Simulation summary

r2SCAN+rVV10 run on Ag4Se5Sn (P-1) finished: magnetic moment = 0.00 μB/formula unit